DFT results

## Zr7Tl2C6 (R-3m, no. 166)
DFT (r2SCAN) results
cell volume V (hexagonal axes, 45 atoms): 687.6 Å³

## Rb2KTlCl4 (P2/m, no. 10)
DFT-PBEsol results
cell volume V (8 atoms): 264.1 Å³

## MnMoN2 (R3m, no. 160)
DFT (r2SCAN) results
cell volume V (hexagonal axes): 120.1 Å³
number of atoms in the cell: 12

## AgGa2PSe2 (I-4m2, no. 119)
DFT-PBEsol results
cell volume V: 274.3 Å³
number of atoms in the cell: 12
volume per atom: 22.86 Å³

## SrCaTi2O6 (Fm-3m, no. 225)
MACE-MPA-0+D3(BJ) (machine-learned potential) results
cell volume V: 471.3 Å³
number of formula units Z: 4

## orthorhombic lithium indium disulfide
optB88-vdW results
cell volume V (Z = 4): 367.5 Å³
volume per atom: 22.97 Å³

## Sr4Ge5Si2 (P2/m, no. 10)
DFT (r2SCAN) results
cell volume V (Z = 1): 277.9 Å³
volume per atom: 25.26 Å³

## Sr4SeSTe2 (Pmm2, no. 25)
hybrid DFT (HSE06) results
cell volume V (8 atoms): 266.7 Å³

## BaCa2O3 (Immm)
WC results
cell volume V: 198.2 Å³
number of atoms in the cell: 12

## NaCl-type indium monophosphide
DFT (r2SCAN) results
cell volume V (8 atoms): 166.0 Å³

## PbLa3BiO4(SO4)S2 (Cc, no. 9)
DFT (r2SCAN) results
cell volume V (Z = 4): 1171 Å³
volume per atom: 18.30 Å³

## K4HF3 (P4/mmm, no. 123)
PBE+D3 results
cell volume V (Z = 1): 158.8 Å³